Computed values

| compound | symmetry | method | result |
|---|---|---|---|
| CsMoMn3O9 | P-6c2 | PBE+U | cell volume V (28 atoms) 493.4 Å³ |
| (NH4)2NbCl6 | Fm-3m | r²SCAN+rVV10 | cell volume V 958.1 Å³; number of atoms in the cell 68; volume per atom 14.09 Å³ |
| InScAl2N4 | Pm | LDA | cell volume V (8 atoms) 98.37 Å³ |
| Sr2Au | Fm-3m | OFR2 | cell volume V 432.4 Å³; number of atoms in the cell 12 |
| SnPb7S2Se4Te2 | I4/mmm | GGA-PBEsol | cell volume V (Z = 2) 925.3 Å³ |
| TaCoAl2 | P4/mmm | r²SCAN | cell volume V 55.56 Å³; number of atoms in the cell 4 |
| ordered Ga0.2Sc0.8N | I4/m | optB88-vdW | cell volume V 224.9 Å³; number of atoms in the cell 20 |
| Pd8Ge | Cmmm | r²SCAN | cell volume V (Z = 2) 277.4 Å³; volume per atom 15.41 Å³ |
| Pd3Nb2Se8 | Pbam | PET-OMat-S+D3(BJ) (machine-learned potential) | cell volume V (Z = 2) 561.9 Å³; volume per atom 21.61 Å³ |
| AgAsO3 | C2/m | r²SCAN+D4 | cell volume V 241.0 Å³; number of atoms in the cell 20 |
| Sr6Ca5La3 | Pm | PET-OMAD-S (machine-learned potential) | cell volume V (14 atoms) 605.7 Å³ |
| Cs4NaAgBi2 | C2/m | r²SCAN | cell volume V 751.8 Å³; number of atoms in the cell 16; volume per atom 46.99 Å³ |